r2SCAN meta-GGA predicts that TlInMo2O8 (Pnma) has an EFG tensor eigenvalue Vzz for Tl of -7.10 ×10²¹ V/m², a η of the EFG at Tl of 0.60, an EFG tensor eigenvalue Vzz for In of 1.58 ×10²¹ V/m², a η of the EFG at In of 0.85, a magnitude of the In quadrupole coupling constant of 29.6 MHz and a highest-frequency In NQR line of 4.62 MHz.
DFT (PBEsol) predicts that tetragonal HfZrRh₂As₂ (P-4m2) has an incompressibility of 165 GPa.
HSE06 hybrid DFT gives tetragonal La₂AsO₂ (I4/mmm) (at the lattice parameters of Y₂AsO₂) a density of electronic states g(E) within roughly 0.2 eV on either side of the Fermi level of 0.186 states/eV per atom.
r2SCAN+rVV10 shifted to the HSE06 gap gives orthorhombic B₂P₂N₂Br₄Cl₆ (Cmce) a long-wavelength index of refraction of 1.78, an electronic dielectric constant of 3.18, a real refractive index (589 nm) of 1.82, a static electronic birefringence of 0.078, a birefringence at 589 nm of 0.082 and an Abbe no. of 34.
rVV10 predicts that C12H4P2Se2 (P-1) has a volume per atom of 14 Å³/atom.
r2SCAN meta-GGA gives SrLaPd2P2 (P-3m1) a single-crystal elastic constant C11 of 177 GPa, a single-crystal elastic constant C12 of 91.1 GPa, a single-crystal elastic constant C13 of 45.5 GPa, a single-crystal elastic constant C33 of 131 GPa, a single-crystal elastic constant C44 of 37.4 GPa and a single-crystal elastic constant C14 of -5.3 GPa.
r2SCAN meta-GGA predicts that orthorhombic Rb₃CuI₂ (Immm) has a minimum optical phonon frequency ω_min at the Γ point (imaginary modes negative) of 36.08 1/cm.
r2SCAN+U gives ErMnO3 (Pnma) a local magnetic moment on Mn excluding 4f moments of 3.34 Bohr magnetons.
r2SCAN meta-GGA gives antiperovskite Fe3SnC (Pm-3m) an interband part of Im ε(ω) at a photon energy of 0.5 eV of 69, an interband part of Im ε(ω) at a photon energy of 0.75 eV of 34, an interband part of Im ε(ω) at a photon energy of 1 eV of 23, an interband part of Im ε(ω) at a photon energy of 1.25 eV of 21, an interband part of Im ε(ω) at a photon energy of 1.5 eV of 20 and an interband part of Im ε(ω) at a photon energy of 2 eV of 15.
r2SCAN meta-GGA predicts that V2MnNi9 (P4/mmm) has a plasma energy of 2.15 eV, an rms electron group velocity at EF of 2.52 ×10⁵ m/s, a ρλ of 34.0 ×10⁻¹⁶ Ω m², an ωp,min of 1.77 eV, a maximum Drude plasma frequency of 2.31 eV and a ρ × λ (best axis) of 29.3 ×10⁻¹⁶ Ω m².
r2SCAN meta-GGA predicts that orthorhombic CoPtSi (Pnma) has a shear modulus μ of 74 GPa and an elastic modulus of 200 GPa.
r2SCAN meta-GGA gives Ti2PtSi2 (C2/m) an avg. Im ε_inter for λ from 800 to 2500 nm of 38.